[rVV10] C10H24Cu2N4O8 in P-1, #2 (remark: not the ground state): unit-cell volume = 404.1 Å³, number of formula units Z = 1, volume per atom = 8.418 Å³
[DFT (r2SCAN)] double perovskite lanthanum magnesium titanate: unit-cell volume (Z = 2) = 244.2 Å³, volume per atom = 12.21 Å³